formula, space group, theory, result
tungstenite (tungsten disulphide), P6₃/mmc, r²SCAN+rVV10, mean linear thermal expansion at 300 K 6.9 ppm/K; mean linear thermal expansion from 300 to 1000 K 7.5 ppm/K; fully quasi harmonic thermal expansion at 300 K 7.2 ppm/K; mean Gruneisen parameter at 300 K 0.43; thermal pressure at 300 K 0.82 MPa/K; zero point swelling 0.36 % of volume
Al₄CoLa, Pmma, r2SCAN meta-GGA, mean linear thermal expansion at 300 K 10.6 ppm/K; mean linear thermal expansion from 300 to 1000 K 11.4 ppm/K; fully quasi harmonic thermal expansion at 300 K 11.1 ppm/K; electrons part of thermal expansion 0.1 ppm/K; mean Gruneisen parameter at 300 K 1.34; thermal pressure at 300 K 2.7 MPa/K